Calculations on Cu1 La1 Si1 (space group No. 71) with r2SCAN yield an avg. Bader vol. (La) of 22.4 Å^3, an avg. Bader vol. (Cu) of 18.6 Å^3 and an avg. Bader vol. (Si) of 23.3 Å^3.
With r2SCAN, we obtain for Ca1 Ni2 Pr2 (space group No. 187) a K_0 of 35 GPa.
Calculations on Ce1 Cl6 In2 Li1 (space group No. 12) with r²SCAN+U shifted to the HSE06 gap yield a direct-transition absorption onset at α = 1 × 10⁴ cm⁻¹ of 5.06 eV, a computed offset of the absorption onset above the band gap of 1.13 eV, a direct-transition absorption onset at α = 10 × 10⁴ cm⁻¹ of 5.84 eV, an absorption coefficient at 589 nm from direct transitions of 0.00 per μm and a limiting efficiency of a 0.5-micrometre-thick solar cell based on the direct absorption spectrum of 0.0 %.
Calculations on rhombohedral perovskite BiAlO3 (at 300 K) with r2SCAN yield a phonon thermal conductivity (κ_ph) of 4.7 W/(m K), an isotope-pure lattice thermal conductivity (LTC) of 4.7 W/(m K), a lattice thermal conductivity at a grain size of 100 nm of 3.2 W/(m K), a lattice thermal diffusivity of 1.7 mm²/s, a C_V/V of 2.84 MJ/(m³ K) and a heat-capacity-weighted phonon–phonon linewidth in per cent of frequency of 3.7.
With r2SCAN, we obtain for Ac1 Na3 S6 Y2 (space group No. 12) an electron effective mass along the b axis of 0.53 m_e, a m_e* at 13° from the (100) plane normal of 0.59 m_e and an effective mass of electrons at an angle of 13° to the crystallographic c axis of 0.78 m_e.
Calculations on Np3 Rb4 Sb1 Te8 (space group No. 166) with r²SCAN+rVV10 yield an occupied Sb 5s band center relative to the valence band maximum of -9.00 eV, an occupation n_5p per Sb atom of 2.5, an occupation n_5s per Te atom of 1.7, an occupied Te 5s band center relative to the valence band maximum of -10.71 eV, an occupation n_5p per Te atom of 4.7 and an occupied Te 5p band center relative to the valence band maximum of -2.23 eV.
With r²SCAN + spin-orbit coupling, we obtain for Ni2 Ru1 S4 (space group No. 74) a magnetic anisotropy constant K of 0.31 MJ/m³, an E_MCA of 0.21 meV per magnetic atom and a spin magnetization of 0.08 T.
With HSE06, we obtain for Sc2Co (space group I4/mcm) a lattice constant a of 6.385 Å and a unit cell dimension c of 5.959 Å. Experiment gives Sc2Co (I4/mcm) a = 6.374, c = 5.616 Å (CuAl2 type).
Calculations on Al5 Ni2 Sr1 (space group No. 71) with r2SCAN yield an abs. cross section per particle volume (small sphere in water, 400–700 nm) of 16 μm²/μm³ and an abs. cross section per particle volume (small sphere in water, 700–1350 nm) of 6.1 μm²/μm³.
Calculations on Hf1 In3 Zr12 (space group No. 123) with r2SCAN yield an abs. cross section per particle volume (small sphere in water, 400–700 nm) of 15 μm²/μm³ and an abs. cross section per particle volume (small sphere in water, 700–1350 nm) of 4.3 μm²/μm³.
Calculations on Ti3SiO (space group Cmcm) with r2SCAN yield a shear modulus of 101 GPa, an E of 256 GPa, a Poisson coefficient of 0.27, a ρ of 4.81 g cm⁻³, an incompressibility K of 180 GPa and a universal elastic anisotropy index of 1.2.
With r²SCAN+rVV10 with HSE06 band edges, we obtain for Im-3m Nb(110) on P41212 MgAs4(100) (remark: this method failed a lab check: a barrier's change between two metals on one substrate) a Φ_Bn of 0.811 eV and a Φ_Bp of 0.592 eV.
With r2SCAN, we obtain for NbRhSb (space group F-43m) a magnetic moment of 0.33 μB per atom.
With HSE06, we obtain for a (120)-oriented wurtzite-stannite Cu2CdSiS4 surface (top layer CuS, then CdS and S, from the bulk band edges) a surface ionization potential of 5.68 eV.
Calculations on Rh3 Y2 Zn1 (space group No. 166) with r2SCAN yield an absolute value of eQV_zz/h at the zinc nucleus of 17.1 MHz and a Zn NQR frequency ν_NQR (highest line) of 5.13 MHz.
With r²SCAN+rVV10, we obtain for non-crystalline S-Sb-Ge (22 at.% Sb and 8 at.% Ge, balance S) (remark: a learned potential made the glass) a harmonic phonon specific heat at 100 K of 0.257 J/g·K, a harmonic phonon specific heat at 150 K of 0.327 J/g·K, a harmonic phonon specific heat at 200 K of 0.368 J/g·K, a harmonic phonon specific heat at 250 K of 0.394 J/g·K, a harmonic phonon specific heat at 300 K of 0.409 J/g·K and a harmonic phonon specific heat at 400 K of 0.427 J/g·K.
With r2SCAN, we obtain for B16 Nb15 Si1 (space group No. 35) a shear modulus of 185 GPa and an E of 450 GPa.
Calculations on ordered Mg0.25Zn0.75S (space group No. 215) (at 600 K) with r2SCAN yield an ω at 50% κ_ph accumulation of 47 cm^-1 and an ω at 90% κ_ph accumulation of 96 cm^-1.
Calculations on LiNbO3 (space group Pnma) with r2SCAN yield an energy above the ground-state hull of 38 meV per atom, a cohesive energy per atom of 6.07 eV per atom and a ρ of 4.66 g cm⁻³. In the lab, LiNbO3 (R3c) shows a density of 4.64 g/cm³ (298 K).
With r²SCAN+rVV10, we obtain for I6 Pa1 Tl1 (space group No. 12) an avg. Bader vol. (Tl) of 33.2 Å^3, an avg. Bader vol. (Pa) of 20.8 Å^3 and an avg. Bader vol. (I) of 51.3 Å^3.
Calculations on Ba2EuV2O8 (space group R-3m) with r2SCAN yield an EFG tensor eigenvalue V_zz for Ba of -15.7 ×10²¹ V/m², a quadrupole asymmetry parameter for barium of 0.00, an absolute value of eQV_zz/h at the barium nucleus of 89.4 MHz, a Ba NQR frequency ν_NQR (highest line) of 44.7 MHz, an EFG tensor eigenvalue V_zz for Eu of -23.2 ×10²¹ V/m² and a quadrupole asymmetry parameter for europium of 0.00.
Calculations on conduction electrons in tristrontium silicate (space group No. 140) with r²SCAN + spin-orbit coupling yield a (S²σ/τ)_max at T = 300 K of 9.8 ×10¹⁰ W/(m K² s), a (S²σ/τ)_max at T = 600 K of 29 ×10¹⁰ W/(m K² s) and a (S²σ/τ)_max at T = 900 K of 45 ×10¹⁰ W/(m K² s).
Calculations on the orthorhombic perovskite-structured LaScO3 (100)/CuAu (101) interface with r²SCAN+rVV10 with HSE06 band edges yield a Φ_Bn of 2.85 eV.
With r2SCAN, we obtain for Ba2 Ca1 Mo1 O6 (space group No. 225) (remark: has imaginary modes) a high-frequency relative permittivity of 4.44, a refractive index of 2.11, a Δn of 0.000, a reflectance in the transparent region below the gap of 0.127, an electronic contribution to the polarizability of 18.8 Å³ per formula unit and a frequency of the highest polar LO mode of 731 cm^-1.
Calculations on DyAu2Si2 (space group I4/mmm) with r2SCAN yield an unscreened Drude plasma frequency ħω_p of 5.06 eV, an energy of the lowest-lying plasmon of 15.46 eV, a solar absorptance at zero transmittance of 45 %, a T_lum (film thickness 10 nm) of 24 %, an energy width ΔE of the hyperbolic window of 0.00 eV and an avg. Im ε_inter for λ from 800 to 2500 nm of 24.
With r²SCAN+rVV10, we obtain for ordered Ba0.5Sr0.5AuAs (space group No. 58) a formation energy of -1.06 eV per atom.
With r²SCAN+rVV10 with HSE06 band edges, we obtain for a Pm-3m CuAu3 (110) contact to I-42d AgAlS2 (101) (remark: this method failed a lab check: a barrier's change between two metals on one substrate) a Φ_Bn of 1.61 eV and a Φ_Bp of 1.58 eV.
Calculations on Ga3 Sc5 Y1 (space group No. 193) with r2SCAN yield a magnetic moment of 0.29 μB per atom.
Calculations on Co1 Cu1 Hf1 Zr1 (space group No. 38) with r2SCAN yield a bulk resistivity times mean free path along the axis where the product is largest of 24.1 ×10⁻¹⁶ Ω m².
With r2SCAN, we obtain for Cu2 Hg1 Se1 Te3 Ti1 (space group No. 8) a ρ of 6.321 g cm⁻³, a mean distance to the closest neighbouring atom of 2.525 Å, a lattice constant a of 8.569 Å, a lattice constant b of 8.549 Å, a unit cell dimension c of 7.365 Å and a ∠(a, c) of the conventional cell of 125.4 deg.
With r²SCAN+rVV10, we obtain for Mn_{V} in Au1 Pd1 S4 V2 (space group No. 164) (1 in 8) a D(E) averaged from about 0.4 eV below to about 0.4 eV above E_F of 0.402 states/eV per atom.
With HSE06, we obtain for Fe2PdPt (space group I-4m2) (remark: doubtful: this method may have relaxed the cell to another structure than the given one) a D(E) averaged from about 0.4 eV below to about 0.4 eV above E_F of 0.329 states/eV per atom, a degree of spin polarisation around E_F of -32.51 %, a highest zone-center phonon frequency of the computed cell of 235.2 cm^-1 and an energy of mixing ΔE_mix (reference states: FePt and FePd, both in space group I41/amd) of -24.86 meV per atom.